First-principles data

Crystal & Symmetry & Functional & Result \\
\hline
orthorhombic Ni₃Ag₃Sn₂ & Amm2 & PET-OMat-S (machine-learned potential) & conventional cell volume 257.3 Å³; number of atoms in the cell 16 \\
hexagonal CeYCo₆B₄ & P6/mmm & GGA-PBEsol & volume of the conventional unit cell (12 atoms) 127.2 Å³ \\
W3C2 & P31m & r²SCAN & unit cell volume 175.7 Å³; number of atoms in the cell 15 \\
BeSiP2 & I-42d & LDA & cell volume (Z = 4) 259.7 Å³ \\
tetragonal CsCoO₂ & I-42d & HSE & conventional cell volume 285.4 Å³; number of atoms in the cell 16 \\
hexagonal FeGe & P6/mmm & r2SCAN+rVV10 & cell volume (6 atoms) 86.76 Å³; volume per atom 14.46 Å³ \\
trigonal VNb₃C₂N₂ & P3m1 & BEEF-vdW & volume of the conventional unit cell 86.04 Å³; number of atoms in the cell 8 \\
tetragonal Ag₂HgGeSe₄ & I-4 & GGA-PBEsol & cell volume (Z = 2) 413.9 Å³; volume per atom 25.87 Å³ \\